First-principles data

* Ti$_{3}$PtC$_{2}$ (space group P6$_{3}$/mmc): r2SCAN meta-GGA net moment 0.00 μB/formula unit